With r2SCAN with HSE06 band edges, we obtain for a N-on-S substitution in monoclinic KPS₄Sn (P2₁/c, #14) (4e site, x = 0.13, y = 0.08, z = 0.93, in the growth limit that most favours the defect) an E_form (E_F at midgap) of 1.50 eV.
With r2SCAN with HSE06 band edges, we obtain for F on Se's site in ZnAl2Se4 (I-4) (in the growth that favours it most) (remark: further charges may be stable) an E_form (E_F at midgap) of 1.25 eV.
With r2SCAN with HSE06 band edges, we obtain for a Ga-on-Sn substitution in alpha-PbO2-type O₂Sn (Pbcn, #60) (optimal growth conditions for forming the defect) (remark: further charges may be stable) an E_form (E_F at midgap) of 1.86 eV.
With r2SCAN with HSE06 band edges, we obtain for interstitial O in In2MoO6 (P42/mnm) (in the growth that favours it most) (remark: further charges may be stable) an E_form (E_F at midgap) of 2.87 eV.
Calculations on a F-on-Te substitution in rhombohedral ordered GeTe₀.₅Se₀.₅ (R3m, #160) (optimal growth conditions for forming the defect) with r2SCAN+rVV10 with HSE06 band edges yield an E_form (E_F at midgap) of 0.84 eV.
With r2SCAN with HSE06 band edges, we obtain for a Sn-on-As substitution in tetragonal As₅Co₅Ta₄ (I-4, #82) (8g site at (0.09, 0.21, 0.75), under growth conditions most favorable to the defect) (remark: further charges may be stable) an E_form (E_F at midgap) of 0.74 eV.
With r2SCAN+rVV10 with HSE06 band edges, we obtain for a W-on-Mo substitution in 3R-MoSe₂ (R3m, #160) (optimal growth conditions for forming the defect) (remark: further charges may be stable) an E_form (E_F at midgap) of 0.02 eV.
With r2SCAN+rVV10 with HSE06 band edges, we obtain for a Te-on-I substitution in rhombohedral I₁₂RhTb₇ (R-3, #148) (Wyckoff position 18f (0.05, 0.18, 0.84), at the chemical potential limit most favorable to the defect) an E_form (E_F at midgap) of 0.45 eV.